DFT results

We ran DFT (r2SCAN) on Hf2Ni3Ga5 (space group Cmc21) and found that its total magnetic moment is 0.00 μB/formula unit. When NdTlSe2 (space group R-3m) is calculated with PBEsol+SOC (remark: not the ground state), the total magnetic moment is 2.97 μB/formula unit. We ran DFT (r2SCAN) on hexagonal Ba2 F14 Mn3 Sr2 (space group P-62m) (remark: another spin order may be lower) and found that its total magnetic moment is 5.00 μB/formula unit. We ran r²SCAN+U on orthorhombic Cu1 O6 Ta2 (space group Imm2) and found that its total magnetic moment is 0.00 μB/formula unit. We ran rMS-RPBEl on PtPd3Co4 (space group I4/mmm) (remark: another spin order may be lower) and found that its total magnetic moment is 9.11 μB/formula unit. When rhombohedral Co1 Fe3 (space group R-3m) is calculated with WC, the total magnetic moment is 8.53 μB/formula unit. When TlLuTe2 (space group R-3m) is calculated with r²SCAN+rVV10, the total magnetic moment is 0.00 μB/formula unit. When Mo3CrRh12 (space group P-6m2) is calculated with DFT (r2SCAN), the total magnetic moment is 0.00 μB/formula unit. When hexagonal Li2O2 (space group P6_3/mmc) is calculated with r²SCAN+rVV10, the total magnetic moment is 0.00 μB/formula unit. We ran DFT (r2SCAN) on tetragonal Ba2 Mo1 N2 (space group I-4) (remark: the magnetic order is undecided) and found that its total magnetic moment is 0.11 μB/formula unit. When tetragonal O3 Ru1 Sr1 (space group I4/mcm) is calculated with DFT-PBE, the total magnetic moment is 1.89 μB/formula unit. We ran DFT-PBE on orthorhombic Cr1 O4 Re1 (space group Immm) and found that its total magnetic moment is 0.04 μB/formula unit. When monoclinic B1 Mg2 O5 Sc1 (space group P2/m) is calculated with DFT-PBE, the total magnetic moment is 0.00 μB/formula unit. When Mn2F7 (space group C2) is calculated with r²SCAN+rVV10, the total magnetic moment is 0.00 μB/formula unit. When hexagonal Sb1 Te2 V2 (space group P6_3/mmc) is calculated with hybrid DFT (HSE06) (remark: another spin order may be lower), the total magnetic moment is 3.64 μB/formula unit. When Mn2Ni4TlGa (space group R-3m) is calculated with DFT-PBEsol (remark: another spin order may be lower), the total magnetic moment is 8.05 μB/formula unit.